DFT results

compound	symmetry	method	remark	result
Sn$_{2}$MgSr$_{2}$Li	P2$_{1}$/c, monoclinic	r2SCAN	-	unit cell volume 698.4 Å³; number of formula units Z 4; volume per atom 29.10 Å³
CaCO$_{3}$	P$\bar{6}$2c, hexagonal	HSE06	-	conventional cell volume (10 atoms) 126.6 Å³
Cu$_{3}$Y$_{2}$La$_{4}$P$_{3}$O$_{6}$	Cmcm, orthorhombic	r2SCAN	-	conventional cell volume 1228 Å³; number of atoms in the cell 72
Al$_{4}$NAs$_{2}$P	I$\bar{4}$, tetragonal	HSE06	-	cell volume 292.8 Å³; number of formula units Z 2; volume per atom 18.30 Å³
Mg$_{7}$Ge$_{2}$Bi$_{2}$	R$\bar{3}$m, rhombohedral	HSE06	-	unit cell volume (hexagonal axes, 33 atoms) 804.5 Å³
K2LiAgBr2Cl2	Pmm2	PET-OMat-S (machine-learned potential)	-	unit cell volume 234.6 Å³; number of atoms in the cell 8; volume per atom 29.32 Å³
zinc-blende AlP	F$\bar{4}$3m, cubic	PBE+D3(BJ)	-	cell volume (8 atoms) 162.5 Å³
TaHf$_{2}$GaO$_{8}$	I$\bar{4}$2m, tetragonal	r2SCAN	-	unit cell volume 253.4 Å³; number of atoms in the cell 24
Y$_{2}$O$_{2}$Se	I4/mmm, tetragonal	PBEsol	-	volume of the unit cell (Z = 2) 171.5 Å³
Sc$_{4}$Sb$_{3}$	I$\bar{4}$3d, cubic	r2SCAN+rVV10	-	unit-cell volume 654.6 Å³; number of atoms in the cell 28
AuNa$_{2}$H$_{5}$	I4mm, tetragonal	MS2	-	conventional cell volume 197.5 Å³; number of formula units Z 2
Cu2CoRhO4	P2/m	r2SCAN	-	unit cell volume 85.76 Å³; number of formula units Z 1
CrCsGeSeS$_{3}$	R$\bar{3}$, rhombohedral	r2SCAN	-	unit-cell volume (hexagonal axes) 1211 Å³; number of formula units Z 6; volume per atom 28.84 Å³
Ca$_{2}$SrNSb	P4/mmm, tetragonal	HSE06	-	volume of the unit cell (5 atoms) 123.1 Å³; volume per atom 24.63 Å³
ZnNa$_{2}$GeTe$_{4}$	I$\bar{4}$, tetragonal	PET-OMat-S (machine-learned potential)	-	volume of the conventional unit cell (Z = 2) 559.8 Å³
HfScIr2	P42/mmc	MACE-MPA-0 (machine-learned potential)	-	unit-cell volume (Z = 4) 276.6 Å³
MgTe	F-43m	PBEsol+D3(BJ)-ATM	-	unit cell volume 258.0 Å³; number of atoms in the cell 8; volume per atom 32.25 Å³
Sc2OSeF2	R-3m	HSE06	-	cell volume (hexagonal axes) 474.7 Å³; number of atoms in the cell 36; volume per atom 13.19 Å³
Pt$_{4}$VGe$_{3}$	I4/mmm, tetragonal	BEEF-vdW	-	unit cell volume 258.7 Å³; number of atoms in the cell 16
Ca$_{2}$AsPS$_{6}$	R3, rhombohedral	r2SCAN+D3(BJ)	-	unit cell volume (hexagonal axes, Z = 3) 724.6 Å³
NbTi$_{2}$Zr$_{2}$N$_{5}$	Immm, orthorhombic	r2SCAN	-	conventional cell volume (20 atoms) 217.0 Å³
NiCo5Ge3	P63/mcm	r2SCAN	doubtful	volume of the unit cell 205.2 Å³; number of atoms in the cell 18
1T-Sc$_{2}$CCl$_{2}$	P$\bar{3}$m1, trigonal	r2SCAN+D3(BJ)	-	volume of the unit cell 90.01 Å³; number of atoms in the cell 5; volume per atom 18.00 Å³
InO	I4/mmm, tetragonal	HSE06	-	unit cell volume 145.7 Å³; number of atoms in the cell 8; volume per atom 18.21 Å³